DFT results

r2SCAN predicts that MnCu6Al in P-6m2 has a modulus of rigidity (G) of 50.3 GPa, a modulus of elasticity of 135 GPa, a Poisson coefficient of 0.34, a crystallographic density Dx of 7.88 g/cm^3, a modulus of hydrostatic compression of 145 GPa and an A^U of 0.61. r2SCAN predicts that La3Cu4Sb4O2 in I4/mmm has a bare Drude plasma energy of 2.80 eV, a smallest eigenvalue of the unscreened plasma frequency tensor of 0.63 eV, an energy of the lowest-lying plasmon of 13.74 eV, a solar-weighted absorptance of an optically thick sample of 54 %, a visible transmittance T_vis at a film thickness of 10 nm of 31 % and a spectral extent of optical hyperbolicity of 0.20 eV. r2SCAN predicts that ScPd2Si2 in Cmc21, no. 36 has an abs. cross section per particle volume (small sphere in water, 400–700 nm) of 17 μm²/μm³ and an abs. cross section per particle volume (small sphere in water, 700–1350 nm) of 5.9 μm²/μm³. r2SCAN+U gives the (001) surface of Ca2MnHfO6 in P21/c (ending in Ca2O2 over 2 O and, on the other side, ending in 2 O over MnHf) a surface energy averaged over both terminations of 1.41 J/m², a filled surface-state position with respect to the VB maximum of 1.20 eV, an empty surface state depth below EC of 0.19 eV and a mean direction-averaged surface stress (tensile positive) of 1.0 N/m. vdW-DF-cx gives TiW3O8 in P2 a DOS within ~0.4 eV of EF of 0.429 states/eV per atom. r2SCAN+rVV10 gives amorphous Sb57S43 (remark: a learned potential made the glass; this method failed its lab check; its conductivities tend to be low) a thermal conductivity (Allen-Feldman, 300 K) of 0.179 W m-1 K-1 and a thermal diffusivity α at room temperature of 0.132 mm²/s. r2SCAN+rVV10 gives C23H16S in P-1, no. 2 a ⟨q_Bader⟩(C) of -0.04 e, a ⟨q_Bader⟩(H) of 0.05 e and a ⟨q_Bader⟩(S) of 0.19 e. PBE+U predicts that FeMoO3F2 in Cmcm, no. 63 has a V/N of 13.5 Å³ per atom. r2SCAN+rVV10 gives Co2TaTe2 in Pnma, no. 62 a minimum Co–Co interatomic distance of 2.54 Å, a Co–Ta nearest-neighbor distance of 2.55 Å and a Co–Te nearest-neighbor distance of 2.57 Å. r2SCAN gives Mg2Au9Zn in P4/mmm, no. 123 a worst-axis resistivity scaling figure of merit ρ0 × λ of 9.78 ×10⁻¹⁶ Ω m². HSE06 gives Rb6Au2Br3Cl in C2/m a calculated electronic band gap of 3.74 eV. DD-RSH-CAM gives an oxygen-site vacancy in double perovskite Sr2InTaO6 (4e site (0.33, 0.23, 0.04)) (remark: further charges may be stable) a (+2/+1) thermodynamic transition level above the valence band edge of 4.06 eV, a (+2/+1) thermodynamic transition level below the conduction band edge of 3.18 eV, a (+1/0) thermodynamic transition level above the valence band edge of 4.17 eV and a (+1/0) thermodynamic transition level below the conduction band edge of 3.07 eV. PET-MAD-S 1.6 (machine-learned potential) gives RbBrF2 in R-3m, no. 166 an E_form of -1.95 eV/atom. r2SCAN gives AlF3 in P6322, no. 182 a crystallographic density Dx of 3.59 g/cm^3, an energy relative to the most stable decomposition products of 51 meV atom⁻¹ and a cohesive energy of the solid of 5.38 eV/atom. When AlF3 (R-3c) is measured, the density is 3.07 g/cm³ (288 to 298 K) and the cohesive energy is 2067.5 kJ/mol (298 K, standard enthalpy of atomisation). r2SCAN+rVV10 gives a-Sn9Sb23Te68 (at.%) (remark: a learned potential made the glass) a harmonic heat capacity at 500 K of 0.197 J/(g K) and a harmonic heat capacity at 600 K of 0.198 J/(g K). r2SCAN predicts that Cu3Te2S in Cmcm, no. 63 has an electric field gradient Vzz at Te of 53.7 ×10²¹ V/m², an electric field gradient asymmetry η at the tellurium nucleus of 0.18, an electric field gradient Vzz at S of -1.39 ×10²¹ V/m², an electric field gradient asymmetry η at the sulfur nucleus of 0.67, a size of the S NMR quadrupolar coupling CQ of 2.33 MHz and a position of the highest-frequency peak in the sulfur NQR spectrum of 1.25 MHz.